Computed values

trigonal Sn3SSeTe (space group P3m1) / LDA / volume of the unit cell: 159.9 Å³ / number of formula units Z: 1 / volume per atom: 26.64 Å³
rhombohedral AlGaO3 (space group R3c) / PET-OMat-S+D3(BJ) (machine-learned potential) / volume of the conventional unit cell (hexagonal axes): 276.5 Å³ / number of atoms in the cell: 30 / volume per atom: 9.216 Å³
hexagonal SnCuLu (space group P6_3mc) / vdW-DF-C09 / cell volume V: 119.4 Å³ / number of atoms in the cell: 6 / volume per atom: 19.90 Å³
orthorhombic Bi2SO6 (space group Ccce) / MACE-MPA-0+D3(BJ) (machine-learned potential) / unit cell volume (Z = 4): 473.1 Å³
tetragonal Ni3Fe2 (space group I4/mmm) / EAM (force field) / cell volume (10 atoms): 112.2 Å³ / volume per atom: 11.22 Å³
trigonal Mg2K2Si2O7 (space group P-31m) / PET-OMAD-S (machine-learned potential) / unit cell volume (13 atoms): 147.3 Å³
rhombohedral ReCaBr6 (space group R-3) / r²SCAN+rVV10 / volume of the unit cell (hexagonal axes, Z = 3): 697.0 Å³ / volume per atom: 29.04 Å³
rhombohedral Sn2Na5 (space group R-3m) / LDA / cell volume V (hexagonal axes, Z = 3): 536.4 Å³
Ti4Co5Ni (space group P4/mmm) / PBE / cell volume: 127.1 Å³ / number of atoms in the cell: 10 / volume per atom: 12.71 Å³
Bi7NbSb24S48 (space group Cm) / r²SCAN+rVV10 / unit-cell volume (Z = 2): 3946 Å³
cubic ZnCaGe (space group F-43m) / WC / unit-cell volume (Z = 4): 253.2 Å³
tetragonal Mg5OTe4 (space group I-4m2) / MACE-MPA-0 (machine-learned potential) / cell volume V: 561.5 Å³ / number of formula units Z: 2 / volume per atom: 28.07 Å³